First-principles data

compound, symmetry, system, method, remark, result, measured
Cs2NaAuO, P4/mmm, -, MACE-MPA-0 (machine-learned potential), -, minimum optical phonon frequency ω_min at the Γ point (imaginary modes negative) 16.10 1/cm, -
AuHgCsSe2, Cmme, -, r²SCAN+rVV10, -, electron m* (∥ b) 0.21 m₀; effective mass of electrons along the crystallographic a axis 0.43 m₀; electron m* (∥ c) 0.58 m₀, -
AuKS2O8, P-1, -, MACE-MPA-0 (machine-learned potential), -, K0 14 GPa, -
SnZnAu2Sr, I-4m2, -, r2SCAN, -, volume 23.2 Å³/atom, -
CrLiBr4, P2/m, -, TASK, -, highest spin moment of any atom 3.353 μ_B, -
skutterudite Fe4PrSb12, -, -, r2SCAN, -, D(EF) 0.21 per eV per atom, -
Cs2RbMgI5, Immm, -, HSE06, -, calculated bandgap energy 4.04 eV, -
In9Mg3Sr, C2/m, -, r2SCAN, -, first-neighbor distance r(Mg–In) 3.00 angstrom; nearest-neighbour In–In distance 3.10 angstrom; first-neighbor distance r(Sr–In) 3.64 angstrom, -
Ru2CoNiAl4, P4mm, -, HSE06, -, volume 12.4 Å³/atom, -
IrAl2O6(001) slab, P42/mnm, terminated by AlO2 over IrO2, r2SCAN, -, WF 5.57 eV, -
CoCa2O4, P21/c, -, r²SCAN+U, -, first-neighbor distance r(Co–O) 1.75 angstrom; first-neighbor distance r(Ca–O) 2.27 angstrom, -
V3AgO8(001) slab, P21/m, "terminated by Ag over O, from the bulk band edges", r2SCAN, -, surface ionization potential 6.41 eV, -
VTi2CN2, Cm, -, PBEsol, -, "product of resistivity and electron mean free path, averaged over directions 12.67 10⁻¹⁶ Ω m²; ν (Hill average) 0.274; aggregate compressional wave velocity VP 9.275 km/s; polycrystalline transverse sound velocity 5.175 km/s; Debye temperature ΘD from the average sound velocity 812.3 K", -
NbTe4, P4/ncc, -, r²SCAN+rVV10, -, Fermi-level DOS projected onto Nb 4d orbitals (per eV per Nb atom) 0.22; Fermi-level DOS projected onto Te 5s orbitals (per eV per Te atom) 0.012; Fermi-level DOS projected onto Te 5p orbitals (per eV per Te atom) 0.11, -
CaF2, Fm-3m, sodium–lanthanum defect pair (NaCa–LaCa), PBE0, -, E(+1/0) - E_VBM 1.21 eV; E(0/-1) - E_VBM 9.50 eV, -
Bi2Ba5OTe, P4/mmm, -, r²SCAN+rVV10, -, density of states effective mass for electrons 0.32 m₀; effective density of states in the conduction band at 300 K 4.6e+18 cm⁻³; ΔE to next CB 0.23 eV; mh* 0.30 m₀; hole DOS mass mdh 0.78 m₀; effective valence band density of states (300 K) 1.7e+19 cm⁻³, -
ZrScMg, I4mm, -, LDA+SOC, -, DOS near EF (about ±0.2 eV) 0.758 states/eV per atom; mean magnitude of the group velocity on the Fermi surface 3.029 10⁵ m/s, -
CuNaC2, P4/mmm, +1% [100] uniaxial strain, mBEEF, -, "strain-induced change in total energy 0.245 meV/atom; σ (uniaxial, tension positive) 0.568 GPa", -
chalcopyrite-type SnZnP2, -, -, vdW-DF-cx, -, calculated min. direct gap 0.79 eV, band gap 1.45 eV (298 K)
Al5Ni4Rh(110) slab, P4/mmm, 6.1 Å thin film, HSE06, -, DOS near EF (about ±0.2 eV) 0.346 states/eV per atom, -
PtRb2H2, R-3m, -, HSE06, -, calculated min. direct gap 3.27 eV; calculated energy gap including spin-orbit interaction 2.92 eV; calculated smallest same-k valence-to-conduction gap with SOC 2.92 eV, -
C11H7Co2N3O7, P-1, -, r²SCAN+rVV10, -, K0 42 GPa, -
MoNb4CN4, P3m1, "neutral niobium vacancy defect (VNb) (site 1 of 4), 40-atom cell, chemical potentials of the pure elements", r²SCAN+D3(BJ)-ATM+SOC, doubtful: it includes the strain energy of another functional's geometry, formation energy E_f 4.36 eV, -
Sn2Ba2As2P, C2/m, -, r²SCAN+rVV10, -, Vzz(Ba) -4.84 ×10²¹ V/m²; ηQ(Ba) 0.61; magnitude of e²qQ/h at the Ba site 27.6 MHz; frequency of the uppermost Ba NQR line 14.6 MHz; Vzz(Sn) 4.93 ×10²¹ V/m²; ηQ(Sn) 0.52, -
VCr3Mg2S8, R-3m, temp. 300 K, r2SCAN, -, lattice contribution to the thermal conductivity parallel to a 7.2 W m-1 K-1; lattice thermal conductivity along [010] 7.2 W m-1 K-1; lattice part of the thermal conductivity along c 5.4 W m-1 K-1, -
Rh5Sr8(100) slab, Pm-3m, terminated by half a layer of Rh over 4 Sr, r2SCAN, -, WF 3.19 eV, -
CuAg2FrSe2, C2/m, -, r²SCAN+rVV10, -, E_above_hull 63 meV/atom; ρ 5.74 g/cm^3; ΔEf with SOC -0.457 eV/atom, -
AgZnAlS3, Cm, on the lattice of AgZnGaS3, PET-OMAD-S (machine-learned potential), -, minimum optical phonon frequency ω_min at the Γ point (imaginary modes negative) 52.27 1/cm, -
VGaO4, Cmcm, "substitutional magnesium on the gallium site (Mg_Ga), Δμ at the growth limit of lowest defect ΔHf", r²SCAN with HSE06 band edges, further charges may be stable, charge-state +1 formation energy (EF at the VB maximum) 2.16 eV; charge-state 0 formation energy (EF at the VB maximum) 2.16 eV; charge-state -1 formation energy (EF at the VB maximum) 2.85 eV, -
φ-In2Ag, -, "substitutional hafnium on the indium site (HfIn), on 1 of 16 sublattice sites", LDA, -, DOS near EF (about ±0.4 eV) 0.434 states/eV per atom, -
Co2Sc5Sb, I4/mcm, -, r²SCAN+SOC, -, Co orbital moment for magnetization along the c axis 0.051 μ_B; m_orb(Co) for M ∥ a 0.041 μ_B, -
α-Sn3Co, -, spin polarisation off, r²SCAN+rVV10, -, K0 88 GPa, -